r2SCAN run on Sc₂CoNi₂Si (Cmcm) finished: net spin moment = 0.00 Bohr magnetons per atom
PBEsol run on MoCo₅Si₄ (P4/mmm) finished: formation enthalpy = -0.47 eV/atom
r2SCAN run on Y8NiSn2 (C2/m) finished: calculated band gap including spin-orbit coupling = 0.00 eV
r2SCAN run on Ca₂AlGeP (P2₁/m) finished: Ca RMS displacement per axis at 298 K = 0.118 Å, Al RMS displacement per axis at 298 K = 0.102 Å, Ge RMS displacement per axis at 298 K = 0.100 Å, P RMS displacement per axis at 298 K = 0.110 Å
r2SCAN run on La₃FeSn (Pm-3m) finished: C11 = 92.4 GPa, C12 = 38.5 GPa, C44 = 39.5 GPa
r2SCAN run on cubic antiperovskite Mg₃AsN finished: static k value = 30.5
r2SCAN run on BaMgCuGe2 (I-4m2) finished: bulk elastic modulus = 59 GPa
r²SCAN+U shifted to the HSE06 gap run on NiCrO(PO₄) (C2/c) finished: direct absorption onset at α = 1 μm⁻¹ = 4.73 eV, calculated energy difference ΔE (absorption onset minus band gap) = 0.76 eV, direct absorption onset at α = 10 μm⁻¹ = 5.14 eV, direct absorption coefficient at 589 nm = 0.00 per μm, ideal solar cell efficiency for a 0.5 μm thick absorber with direct absorption only = 0.0 %
r²SCAN+rVV10 run on SrCaHf₂O₆ (Pmc2₁) finished: conduction-band effective mass = 0.74 mₑ
r2SCAN run on CaPt₅B₂ (Immm) finished: product of resistivity and electron mean free path along the least favourable axis = 19.1 ×10⁻¹⁶ Ω m²
r²SCAN with HSE06 band edges run on Y₄N₂S₃ (Pnnm), missing N atom (remark: further charges may be stable) finished: zero-phonon energy for hole capture at a centre of charge +2 = 1.25 eV, structural relaxation energy after a defect of charge +2 captures a hole = 0.70 eV, average phonon energy ⟨ħω⟩ for hole trapping at a defect of charge +2 = 33 meV, lower-bound estimate of the Huang–Rhys parameter S for hole trapping in charge state +2 = 21.2, classical hole capture barrier (q = +2) = 0.11 eV, peak emission energy Eem for hole capture at charge +2 (if radiative) = 0.55 eV
SevenNet-0 (machine-learned potential) run on BaIrRhO₆ (P312), uniaxially strained by +0.5% along [0001] finished: lowest optical-branch frequency at the BZ center (negative for an imaginary mode) = 80.85 cm-1
HSE06 run on Sr₃VO₆(110) surface (Cmc2₁), O-terminated, with Sr and O beneath, from the bulk band edges finished: E_vac − E_VBM = 5.24 eV
PBEsol run on PtNi₃ (R-3m), shear strain of +4.5% between the [1-100] and [0001] directions finished: lowest optical-branch frequency at the BZ center (negative for an imaginary mode) = 67.10 cm-1
r²SCAN+rVV10 run on In₂Sn(40-1) surface (C2/m) (remark: perhaps lowered by a distortion) finished: surface energy γ = 0.52 J/m²
r2SCAN run on Ni₈Rh₆Pt (P-1) finished: V/N = 12.4 Å3/atom
r2SCAN run on Pd8CuGa2 (Immm) finished: electronic DOS at the Fermi energy = 0.54 per eV per atom
r2SCAN run on In₂Ga₂P₂AsSb (P-4), 2/2 SL finished: formation enthalpy = -0.34 eV/atom
r²SCAN with HSE06 band edges run on HP2-SiS₂, As-for-Si substitution, 4e (0.2, 0.13, 0.66) finished: emission bandwidth at 300 K for hole capture by a center of charge -1 = 0.42 eV
r2SCAN run on La₃Pt₂Si₄ (C2/m) finished: G-modulus = 51.1 GPa, Young's modulus (Y) = 131 GPa, Poisson coefficient = 0.29, calculated density = 7.61 g/cm^3, incompressibility K = 99.8 GPa, universal anisotropy factor AU = 0.15
PBEsol run on WRh₄ (I4/m), at the lattice parameters of CrRh₄ finished: lowest optical-branch frequency at the BZ center (negative for an imaginary mode) = 162.3 cm-1
r²SCAN shifted to the HSE06 gap run on SrAl2Si2O8 (P-3c1) finished: refractive index extrapolated to infinite wavelength = 1.55, optical permittivity ε_opt = 2.41, real part of the complex refractive index at 589 nm = 1.56, birefringence Δn at long wavelengths = 0.006, Δn at 589 nm = 0.006, Abbe value = 76; vs observed: SrAl2Si2O8 (phase not stated): refractive index 1.582 (at 589 nm, middle principal value, synthetic fibres, feldspar structure uncertain)
r2SCAN run on CsAgS3 (C2/c), +1% biaxial strain in the (001) plane finished: calculated bandgap energy = 1.60 eV
r2SCAN run on orthorhombic CsH₂AsO₄ (remark: signs depend on the cell's orientation) finished: e15 component of the piezoelectric stress tensor = 0.02 C/m², e24 component of the piezoelectric stress tensor = 0.02 C/m², e31 component of the piezoelectric stress tensor = 0.10 C/m², e32 component of the piezoelectric stress tensor = 0.06 C/m², e33 component of the piezoelectric stress tensor = -0.04 C/m²
r²SCAN+U run on Ti₂O₃ (Cc) finished: net spin moment = 0.00 Bohr magnetons per atom
r2SCAN run on Ba₃Au₃Zn₂ (Cmcm) finished: calculated band gap including spin-orbit coupling = 0.00 eV
r2SCAN run on La₂Co₂Al (Cmmm) finished: unsigned quadrupole coupling constant (QCC) of Co = 35.2 MHz, highest pure quadrupole resonance frequency of cobalt = 7.43 MHz, principal EFG component Vzz at the Al site = -1.43 ×10²¹ V/m², η of the EFG at Al = 0.82, unsigned quadrupole coupling constant (QCC) of Al = 5.06 MHz, highest pure quadrupole resonance frequency of aluminum = 1.38 MHz
r²SCAN+rVV10 with HSE06 band edges run on orthorhombic Rb₂PtS₂(011)/monoclinic CaGa₄O₇(110) stack finished: VBO (Rb₂PtS₂ relative to CaGa₄O₇) = 3.43 eV, CBO (Rb₂PtS₂ relative to CaGa₄O₇) = 1.35 eV
r²SCAN+SOC run on VFePt₆ (P4/mmm) finished: magnetocrystalline anisotropy coefficient = 4.38 MJ/m³, magnetic anisotropy ΔE = 1.6 meV per magnetic atom, κ (magnetic hardness) = 3.83, theoretical limit of the magnetic energy product (BH)_max = 75 kJ/m³, magnetic polarization J (spin only) = 0.61 T
r2SCAN run on SrIr₃Ge₂ (P6/mmm) finished: electronic DOS at the Fermi energy = 0.39 per eV per atom
HSE06+SOC run on GaSb₀.₁₂₅As₀.₈₇₅/AlSb₀.₁₂₅As₀.₈₇₅ (substrate: GaAs(001)) finished: CBO (AlSb0.125As0.875 relative to GaSb0.125As0.875) = 0.062 eV, VBO (GaSb0.125As0.875 relative to AlSb0.125As0.875) = 0.505 eV, calculated band gap of GaSb0.125As0.875 = 1.057 eV, calculated band gap of AlSb0.125As0.875 = 1.624 eV
PBEsol run on La₂Se₃ (R-3c) finished: V/N = 32.3 Å3/atom